* C11H8AuCl2N (Cc): r²SCAN+rVV10 shifted to the HSE06 gap n∞ 1.99, electronic dielectric constant 3.98, index of refraction at 589 nm 2.09, double refraction at long wavelengths 0.541, birefringence at 589 nm 0.639, reciprocal dispersive power 14
* K5IBr4 (I4/mmm): r²SCAN+rVV10 energy above the convex hull 11 meV/atom, cohesion energy 3.11 eV/atom, mass density 2.90 g/cc, E_form (SOC) -1.906 eV/atom
* Sr3PdAl3Ge2 (P-62m): MACE-MPA-0 (machine-learned potential) formation energy per atom -0.51 eV/atom
* CeTl2Sn (P4/mmm): r2SCAN meta-GGA net magnetization 0.00 μ_B/atom
* tungsten trioxide (P21/c), O vacancy diffusion, ion charge: -2, path: the easiest: r²SCAN on a learned potential's paths migration barrier 0.61 eV
* AgNi2S3 (P-3m1): r2SCAN meta-GGA Ag 4d electron count per atom (filled states) 9.8, centre of gravity of the occupied Ag 4d states with respect to the Fermi energy -3.67 eV, Ni 3d electron count per atom (filled states) 8.6, centre of gravity of the occupied Ni 3d states with respect to the Fermi energy -2.08 eV, S 3p electron count per atom (filled states) 4.6, centre of gravity of the occupied S 3p states with respect to the Fermi energy -3.68 eV
* rhombohedral Al4C3 (R-3m): r2SCAN meta-GGA wavenumber of the most intense Raman band 883 cm-1, Raman peak area percent (strongest line) 46, Raman efficiency of the strongest peak 550 ×10⁻⁹ per cm per sr, total Raman scattering efficiency S 1200 ×10⁻⁹ per cm per sr, directionally averaged high-frequency permittivity 7.24
* rhombohedral silver bismuth selenide (R-3m), vanadium substituting for Bi: r²SCAN with HSE06 band edges photoluminescence linewidth at 300 K for recombination of a valence-band hole with the defect in charge state -1 0.21 eV
* Ba2LaAg5Se6 (C2/m), electrons in the conduction band: r²SCAN + spin-orbit coupling thermoelectric power at 300 K and a carrier density of 1e+18 cm⁻³ -503 μV K⁻¹, thermoelectric power at 300 K and a carrier density of 1e+19 cm⁻³ -306 μV K⁻¹, thermoelectric power at 300 K and a carrier density of 1e+20 cm⁻³ -119 μV K⁻¹, thermoelectric power at 300 K and a carrier density of 1e+21 cm⁻³ -17 μV K⁻¹
* VPd2Ag (P4/mmm): RPA@r²SCAN formation energy per atom -0.20 eV/atom
* Ba2V2Te2O11 (P21/m): r2SCAN meta-GGA εs 16.2
* rucklidgeite (PbBi2Te4), valence-band holes: HSE06 + spin-orbit coupling thermoelectric power at 300 K and a carrier density of 1e+18 cm⁻³ 141 μV K⁻¹, thermoelectric power at 300 K and a carrier density of 1e+19 cm⁻³ 280 μV K⁻¹, thermoelectric power at 300 K and a carrier density of 1e+20 cm⁻³ 121 μV K⁻¹